Calculated properties

Calculations on WRhPd (space group Cmcm) with r²SCAN yield a mean interband ε2 from 800 to 2500 nm of 41.
Calculations on Sr5Ca2Sn3N2 (space group Cmmm) with r²SCAN yield a mean interband ε2 from 800 to 2500 nm of 7.7.
With r²SCAN, we obtain for Ca₃Ag₂Ge₄ (space group C2/m) a mean interband ε2 from 800 to 2500 nm of 18.
Calculations on Pd₅CdP (space group P4/mmm) with r²SCAN yield a mean interband ε2 from 800 to 2500 nm of 35.
Calculations on LaPdCuGe₂ (space group I4̄m2) with r²SCAN yield a mean interband ε2 from 800 to 2500 nm of 17.
Calculations on La₂Pt₂Si (space group Immm) with r²SCAN yield a mean interband ε2 from 800 to 2500 nm of 31.
With r²SCAN, we obtain for Sc₅MgP₆ (space group C2/m) a mean interband ε2 from 800 to 2500 nm of 13.
With r²SCAN, we obtain for ScOsB₂ (space group Pnma) a mean interband ε2 from 800 to 2500 nm of 25.
Calculations on YOsGeSi (space group P2₁/m) with r²SCAN yield a mean interband ε2 from 800 to 2500 nm of 15.
With r²SCAN, we obtain for Sr₂Mg₃Au₆ (space group R3̄c) a mean interband ε2 from 800 to 2500 nm of 36.
Calculations on SrIr₂Sn₂ (space group I4/mmm) with r²SCAN yield a mean interband ε2 from 800 to 2500 nm of 19.
Calculations on Sc8Ni2Ru (space group C2/m) with r²SCAN yield a mean interband ε2 from 800 to 2500 nm of 27.
Calculations on Mo2C (space group R-3m) with r²SCAN yield a mean interband ε2 from 800 to 2500 nm of 29.
With r²SCAN, we obtain for CaRuAl₄Si₂ (space group P4/mmm) a mean interband ε2 from 800 to 2500 nm of 25.
Calculations on La₄BiSeS₂ (space group P2/m) with r2SCAN+rVV10 yield a mean interband ε2 from 800 to 2500 nm of 20.
With r²SCAN, we obtain for Zr₄ZnC₂S (space group P6̄m2) a mean interband ε2 from 800 to 2500 nm of 28.
With r²SCAN, we obtain for Sc3Pd12In (space group P4/mmm) a mean interband ε2 from 800 to 2500 nm of 21.
Calculations on Y8Sb3PTe4 (space group R-3m) with r2SCAN+rVV10 yield a mean interband ε2 from 800 to 2500 nm of 6.0.
With r²SCAN, we obtain for Zr5In2C3 (space group R-3m) a mean interband ε2 from 800 to 2500 nm of 22.
Calculations on MoPdPt₄ (space group C2/m) with r²SCAN yield a mean interband ε2 from 800 to 2500 nm of 71.
With r²SCAN, we obtain for Pd3PtAl3Si (space group R3) a mean interband ε2 from 800 to 2500 nm of 15.
Calculations on La₄Pd₂Sn₅ (space group C2/m) with r²SCAN yield a mean interband ε2 from 800 to 2500 nm of 26.
Calculations on Pd₅PbSb (space group P4/mmm) with r²SCAN yield a mean interband ε2 from 800 to 2500 nm of 40.
Calculations on La₃NiGa₃Ge₂ (space group P6̄2m) with r²SCAN yield a mean interband ε2 from 800 to 2500 nm of 25.
Calculations on IrZnGe₂ (space group Cmcm) with r²SCAN yield a mean interband ε2 from 800 to 2500 nm of 20.
With r²SCAN, we obtain for Mo₃Rh₃Pt₂ (space group Pmmm) a mean interband ε2 from 800 to 2500 nm of 87.
With r²SCAN, we obtain for Ta₂NbC₂ (space group C2/c) a mean interband ε2 from 800 to 2500 nm of 24.
With r²SCAN, we obtain for Zr₂VAlN (space group P4/mmm) a mean interband ε2 from 800 to 2500 nm of 26.
Calculations on ScZrAu₂Ga₂ (space group P6̄m2) with r²SCAN yield a mean interband ε2 from 800 to 2500 nm of 24.
Calculations on Y₈GaP₃Se₄ (space group R3̄m) with r²SCAN yield a mean interband ε2 from 800 to 2500 nm of 11.
With r²SCAN, we obtain for Mg2PdAgAu4 (space group P4/mmm) a mean interband ε2 from 800 to 2500 nm of 20.
With r²SCAN, we obtain for TaGa₂Al (space group I4/mmm) a mean interband ε2 from 800 to 2500 nm of 12.